Calculated properties

According to r²SCAN, As1 Bi2 Pd3 in Cmc2<sub>1</sub>, #36 has an energy above the convex hull of 10 meV atom⁻¹, an energy of cohesion of 3.60 eV per atom, an electronic density of states at the Fermi level N(E<sub>F</sub>) of 0.40 per eV per atom, a bare electronic specific heat coefficient γ of 5.64 mJ/(mol K²), a calculated density of 10.95 g/cm^3 and a formation energy with SOC of -0.272 eV per atom.